CuMnGeS4 in Imma was studied in r2SCAN with spin–orbit coupling, where its spin magnetization μ₀M equals 0.32 T.

Sn(AsO4)(OH) in P-1 was studied in DFT (r2SCAN), where its V_zz(H) equals 3.55 ×10²¹ V/m², its asymmetry parameter η of the H EFG tensor equals 0.14, its magnitude of C_Q(H) equals 0.245 MHz, its highest zero-field quadrupole resonance frequency of the H nuclei equals 0.193 MHz, its V_zz(As) equals 3.72 ×10²¹ V/m² and its asymmetry parameter η of the As EFG tensor equals 0.15.

Within hybrid DFT (HSE06), Cs3NbTeS3 in R3m is found to have a computed E_gap of 3.07 eV.

Within r2SCAN+U, SrMn(BO3)2 in R-3 (remark: without LO-TO splitting) is found to have a highest optical phonon frequency at Γ of 1239 cm-1.

A (0 1 1)-oriented surface of open-framework Si (Si24) in Cmcm (terminated by Si over Si and Si) was studied in DFT (r2SCAN), where its mean tensile surface stress (τ_11 + τ_22)/2 equals -0.3 N/m.

cubic ThN (110)/tetragonal AgAlSe2 (101) was studied in r2SCAN+rVV10, where its d_min (film–substrate) equals 2.25 angstrom and its potential step due to the interface dipole equals -1.35 eV.

Within r2SCAN+rVV10, RbLi2AgBr4 in I-42m is found to have a m_e* (∥ ab) of 0.41 m_e and a c-axis electron effective mass of 0.36 m_e.

AuIn2Te in Pmn21 was studied in r2SCAN+rVV10, where its DOS(E_F) equals 0.18 per eV per atom.

amorphous 83Al2O3–17Nb2O5 (mol%) was studied in r2SCAN+rVV10 (remark: a learned potential made the glass), where its mass per unit volume equals 3.626 g cm⁻³, its Young's modulus of elasticity equals 147.989 GPa, its average cation CN equals 4.871, its mean nearest-neighbour bond distance equals 1.852 angstrom and its formation energy per atom equals -3.140 eV atom⁻¹.

the cubic Na2S (110)/cubic ScNiBi (110) heterojunction was studied in r2SCAN+rVV10 with HSE06 band edges, where its valence band offset (Na2S relative to ScNiBi) equals -2.93 eV and its conduction band offset (Na2S relative to ScNiBi) equals 0.452 eV.

CrTiVO6 in P42nm was studied in r2SCAN+U, where its E above hull equals 52 meV atom⁻¹ and its crystal density equals 4.55 g cm⁻³.

Within DFT (r2SCAN), CrNi6Ag in P4/mmm (remark: metallic, and in good metals electrons carry most of the heat) is found to have a B/G ratio of 2.21, a longitudinal wave velocity of 5.64 km s⁻¹, a v_t of 3.00 km s⁻¹, an average acoustic velocity of 3.35 km s⁻¹, a θ_D of 441 K and a minimal lattice thermal conductivity (k_min) of 1.3 W m⁻¹ K⁻¹.

Ba3YZr2O9 in P-3m1 was studied in DFT (r2SCAN), where its net magnetization equals 0.050 T and its electron spin polarisation at ε_F equals -92 %.

Within DFT (r2SCAN), Sr6YAl(BO3)6 in R-3 (at 600 K) is found to have a lattice thermal conductivity along the a axis within a single 100 nm grain of 1.3 W m⁻¹ K⁻¹, a lattice thermal conductivity along the b axis within a single 100 nm grain of 1.3 W m⁻¹ K⁻¹ and a κ_L along c in a single 100 nm grain of 1.4 W m⁻¹ K⁻¹.

Cu2CdSnTe3Se in Cm was studied in r2SCAN+rVV10, where its E_form equals -0.28 eV atom⁻¹.

Within DFT (r2SCAN), CdGa4As4S in R3m (at 600 K) is found to have a lattice thermal conductivity along the a axis within a single 100 nm grain of 5.5 W m⁻¹ K⁻¹, a lattice thermal conductivity along the b axis within a single 100 nm grain of 5.5 W m⁻¹ K⁻¹ and a κ_L along c in a single 100 nm grain of 1.9 W m⁻¹ K⁻¹.

Nb3WRe in Cmcm was studied in DFT (r2SCAN), where its total DOS at the Fermi energy calculated with SOC equals 0.54 per eV per atom.

Within DFT (r2SCAN), BaMgBe2F8 in C2/m is found to have a computed E_gap of 7.84 eV.

Within DFT (r2SCAN), PdCu2 in I4/mmm is found to have an average DOS within approximately ±0.2 eV of the Fermi level of 0.263 states/eV per atom and an average band velocity magnitude at E_F of 8.932 10⁵ m/s.

Sb5Se4 in I4/m was studied in PET-OMAD-S (machine-learned potential), where its lowest zone-center optical phonon frequency (negative if imaginary) equals -81.40 cm-1.

The (10-14) surface of calcite-type InBO3 in R-3c (ending in O over InBO, from the bulk band edges) was studied in hybrid DFT (HSE06), where its surface electron affinity equals 3.76 eV.

Within DFT (r2SCAN), Ta5Ga3 in I4/mcm is found to have a rigidity modulus of 93.7 GPa, a Young's modulus of elasticity of 242 GPa, a lateral contraction ratio ν of 0.29, a crystal density of 13.9 g cm⁻³, a bulk modulus of 195 GPa and a universal anisotropy index A^U of 0.68.

Cu3Au-type HfIr3 (111)/hexagonal TaB2 (0001) was studied in r2SCAN+rVV10, where its work of separation per unit area equals 5.88 J m⁻², its d_min (film–substrate) equals 2.55 angstrom and its work function of HfIr3 minus that of TaB2 equals 0.10 eV.

Within DD-RSH-CAM, a F atom occupying an O lattice site in scheelite-type KIO4 (remark: further charges may be stable) is found to have a (−/+) charge transition level above the VBM of 4.46 eV and a (−/+) charge transition level below the CBM of 3.04 eV.